Formula	Space group	Case	lab value	Method	Remark	Result
Zr2Cu2Zn	P4/mbm	-	-	DFT-r2SCAN	-	Zr 4d orbital occupancy per atom 3.3; barycentre of the filled part of the Zr 4d band referenced to the Fermi energy -1.97 eV; Cu 3d orbital occupancy per atom 9.6; barycentre of the filled part of the Cu 3d band referenced to the Fermi energy -3.74 eV; Zn 3d orbital occupancy per atom 9.9; barycentre of the filled part of the Zn 3d band referenced to the Fermi energy -6.95 eV
ZnRh2O4 spinel	-	-	-	DFT-r2SCAN	-	single-axis rms displacement u_rms (Zn, 298 K) 0.073 Å; single-axis rms displacement u_rms (Rh, 298 K) 0.053 Å; single-axis rms displacement u_rms (O, 298 K) 0.068 Å
K2Sn2PSb	P3m1	-	-	HSE12	-	calculated electronic band gap 0.83 eV
SnBiO2Cl	I4mm	-	-	TM	doubtful: it includes the strain energy of another functional's geometry	ΔH_f -1.44 eV/atom
2H-VTe2	P63/mmc	-	-	r2SCAN + spin-orbit coupling	-	MAE per unit volume -2.27 MJ/m³; E_MAE -1.1 meV per magnetic atom
BaFe2(P2O7)2	P-1	temperature: 300 K	-	r2SCAN+U	-	percentage ratio of third-order to harmonic forces under classical thermal sampling 13; four-phonon percentage of the total scattering rate of heat-carrying phonons 7; percentage of κ_lat carried by phonon coherences 9
CdGeAsP	Cc	Ni_Ge	-	DFT-HSE06	-	ε(-/2-) − E_v 0.58 eV; E_c − ε(-/2-) 0.45 eV
TiCl3(001) surface	C2/c	top layer 3 Cl, then 2 Ti, pattern: 2 of 2 that end so, from the bulk band edges	-	r2SCAN+U+rVV10	-	surface electron affinity 4.94 eV
Lu7YO12	I212121	-	-	DFT-r2SCAN	signs depend on the cell's orientation	ionic contribution to the Pockels coefficient r52 -0.09 pm/V; ionic contribution to the Pockels coefficient r41 -0.04 pm/V; ionic contribution to the Pockels coefficient r63 -0.02 pm/V
MnIn2SnO6	R3	temperature: 300 K	-	r2SCAN+U	-	phonon frequency below which 50% of the heat is carried for a grain size of 100 nm 81 1/cm; phonon frequency below which 90% of the heat is carried for a grain size of 100 nm 184 1/cm
InTi2Mo	P4/mmm	-	-	DFT-PBEsol	-	B_0 140 GPa
CsLiBe2I3Br3	P1	-	-	r2SCAN+rVV10	-	net spin moment 0.00 μB per atom
YSiNO2	Imma	-	-	vdW-DF-cx	-	calculated electronic band gap 2.38 eV
W2MoS6	P3m1	-	-	r2SCAN+rVV10	-	m_e* (DOS) 1.6 m0; effective density of states in the conduction band at 300 K 5.2e+19 per cm³; splitting between the lowest and second-lowest conduction bands 0.37 eV; m_h 0.90 m0; DOS effective mass m*_DOS (holes) 0.84 m0; hole effective density of states (Nv) at 300 K 1.9e+19 per cm³
pyrochlore Yb2Sn2O7	-	temperature: 600 K	-	DFT-r2SCAN	-	lattice component of thermal conductivity (κ_l) 2.5 W m-1 K-1; lattice contribution to thermal conductivity in the isotopically pure limit 2.5 W m-1 K-1; phonon thermal conductivity κ_ph in grains of size 100 nm 1.9 W m-1 K-1; lattice thermal diffusivity 0.80 mm²/s; isochoric heat capacity Cv 3.09 MJ/(m³ K); specific-heat-weighted anharmonic phonon linewidth in percent of frequency 6.9
K3Co2F7	C2	-	-	r2SCAN+U	-	vibrational free energy at 50 K 39 meV per atom; vibrational free energy at 100 K 37 meV per atom; vibrational free energy at 200 K 21 meV per atom; vibrational free energy at 298 K -4 meV per atom; vibrational free energy at 600 K -124 meV per atom; vibrational free energy at 1000 K -341 meV per atom
Cd2Hg2SSe2Te	C2	-	-	DFT-HSE06	-	average electron effective mass 0.06 m0
Ni3B	Pnma	-	formation enthalpy -88.9 kJ/mol (orthorhombic, 298 K)	LAK	-	ΔH_f -0.14 eV/atom
Zn5Al4	I4/mmm	-	-	DFT-r2SCAN	-	bare plasma frequency ω_pl 10.73 eV; Fermi velocity v_F (rms) 15.5 ×10⁵ m/s; ρλ 6.85 ×10⁻¹⁶ Ω m²; ω_p,min 10.46 eV; maximum Drude plasma frequency 11.25 eV; ρλ along the most favorable axis 6.24 ×10⁻¹⁶ Ω m²
Ca2ZnRhO6	P21/c	-	-	DFT-r2SCAN	-	pressure coefficient of the band gap dE_g/dP -5.2 meV/GPa; calculated volumetric deformation potential of the energy gap 0.79 eV; calculated volume deformation potential of the minimum direct band gap 0.79 eV; slope of ln(magnetic moment) vs. ln(volume) 0.20; bulk modulus 151 GPa
a-ZrO2	-	Nb_Zr, average over sites	-	DFT-HSE06	this method failed its lab check; a learned potential made the glass	ε(+/0) − E_v 3.74 eV; E_c − ε(+/0) 1.47 eV; ε(0/-) − E_v 4.46 eV; E_c − ε(0/-) 0.75 eV
orthorhombic CaHfO3	Pnma	-	-	r2SCAN with independent particles and HSE06's gap, where absorption reaches 1 per μm	-	E(α = 1 μm⁻¹) 6.28 eV
Cs2Na2CdP2	R-3m	-	-	DFT-HSE06	-	calculated E_g^dir 1.502 eV
Y2RhZn3	Cm	-	-	DFT-r2SCAN	-	V_zz at the Rh nucleus 8.44 ×10²¹ V/m²; asymmetry parameter of the electric field gradient at Rh 0.68